DFT results

ICl3F12 (space group Cm)
functional: rev-vdW-DF2
unit cell volume: 492.8 Å³
number of atoms in the cell: 32

Pd₆CuAg₂ (space group C2/m, #12)
functional: r²SCAN
unit cell volume (Z = 2): 271.3 Å³
volume per atom: 15.07 Å³

La2LuAlO6 (space group P4/mmm)
functional: GGA-PBEsol
unit cell volume: 128.3 Å³
number of atoms in the cell: 10

Y2Zr2O2N2I3F (space group P-3m1)
functional: r2SCAN+rVV10
unit cell volume: 470.4 Å³
number of atoms in the cell: 24